DFT results

crystal	symmetry	case	measured	functional	remark	result
orthorhombic Mg4TeSe2S(010) surface	Pmn2_1, no. 31	-	-	r²SCAN	-	E_surf 0.46 J m⁻²
monoclinic GaRuO4	P2_1/c, no. 14	double counting: fixed, bands: pbesol, kelvin: 600	-	PBEsol+DMFT at 600 K with a fixed double counting	-	smaller of the magnetic-ion shares of the valence and conduction band edge states in DMFT, taken as 0 when no gap exists or a wide band sets it 0.00 %
monoclinic AuAlS2	P2/c, no. 13	ε_[001] = +2.25%, uniaxial	-	r²SCAN	-	strain energy 3.450 meV per atom; stress along the uniaxial loading direction (positive for tension) 2.567 GPa
monoclinic Sc2O3	-	ε_[001] = +1.5%, uniaxial	unstrained Sc2O3 (Ia-3): band gap = 6.0 eV (approximate)	HISS	-	theoretical energy gap 6.06 eV
Si0.875Sn0.125/Si0.96875Ge0.03125 grown on Si(001)	-	-	-	HSE06+SOC	-	conduction band offset (Si0.96875Ge0.03125 relative to Si0.875Sn0.125) 0.0405 eV; valence band offset (Si0.875Sn0.125 relative to Si0.96875Ge0.03125) 0.457 eV; theoretical band gap E_g of Si0.875Sn0.125 0.600 eV; theoretical band gap E_g of Si0.96875Ge0.03125 1.10 eV
Ru2CuPtO8	Immm	-	-	HSE06	-	density of states within about 0.4 eV of the Fermi energy 0.256 states/eV per atom
orthorhombic K2PdCl3Br	Amm2, no. 38	-	-	HSE06	-	D_calc 2.791 g/cm3; average nearest-neighbor distance 2.608 Å; unit cell dimension a 4.220 Å; b 10.48 Å; lattice parameter c 9.979 Å; mean bond length at the K site for 8-fold coordination 3.325 Å
tetragonal LaCuN	P4_2/mmc, no. 131	-	-	MACE-MPA-0 (machine-learned potential)	without LO-TO splitting	highest optical phonon frequency at Γ 537 1/cm